Computed values

With r2SCAN, we obtain for TiCo8 [I4/mmm] (remark: doubtful) a net moment of 1.38 μB/atom.

Calculations on CuF2 [Cmmm] with r2SCAN yield a net moment of 0.00 μB/atom.

Calculations on NaAgMn2Br6 [R3] with r²SCAN+U+rVV10 yield a net moment of 0.00 μB/atom.

Calculations on hexagonal Au2Ta [P6222] with PBEsol yield a net moment of 0.00 μB/atom.

Calculations on monoclinic YbCd4O10B3 [Cm] with r2SCAN yield a net moment of 0.06 μB/atom.

Calculations on tetragonal Au2RuAg [I-4m2] with HSE06 yield a net moment of 0.61 μB/atom.

Calculations on tetragonal Ga3Cu5La2 [P4mm] with r2SCAN yield a net moment of 0.00 μB/atom.

With LDA, we obtain for Mg3Mn3Se4Te2 [P3m1] (+2% biaxial strain in the (0001) plane) (remark: not the ground state) a net moment of 1.25 μB/atom.